Simulation summary

Crystal & Space group & Method & Result \\
\hline
B8 magnesium telluride & - & r2SCAN+rVV10 & cell volume V 104.0 Å³; number of atoms in the cell 4 \\
Fe2PtNi & Pmmm & DFT (PBE) & volume of the unit cell 50.91 Å³; number of atoms in the cell 4 \\
Ruddlesden-Popper strontium orthotitanate & I4/mmm & r2SCAN meta-GGA & unit cell volume 190.3 Å³; number of formula units Z 2; volume per atom 13.59 Å³ \\
Ba2PtO & I4/mcm & HSE06 hybrid DFT & unit cell volume (16 atoms) 412.5 Å³; volume per atom 25.78 Å³ \\
In2Ga2P3As & R3m & r2SCAN meta-GGA & cell volume (hexagonal axes) 566.7 Å³; number of atoms in the cell 24 \\
ZrWCrC & P-6m2 & PET-OMat-S (machine-learned potential) & cell volume 110.0 Å³; number of formula units Z 2 \\
RbAgNa2SeS & Imm2 & HSE06 hybrid DFT & cell volume V (Z = 4) 642.3 Å³; volume per atom 26.76 Å³ \\
IrCo2Ga & F-43m & DFT (PBEsol) & volume of the unit cell (16 atoms) 195.8 Å³ \\
Co3Cu2Ge & Cmmm & DFT (PBEsol) & volume of the unit cell 132.8 Å³; number of formula units Z 2 \\
Sc3CoAl & P63/mmc & r2SCAN meta-GGA & unit-cell volume (Z = 2) 200.2 Å³; volume per atom 20.02 Å³ \\
Rb2PbTe2 & Ibam & r2SCAN meta-GGA & unit cell volume 944.5 Å³; number of formula units Z 4; volume per atom 47.22 Å³ \\
V6InSn & Pm-3 & r2SCAN meta-GGA & volume of the conventional unit cell 127.7 Å³; number of atoms in the cell 8 \\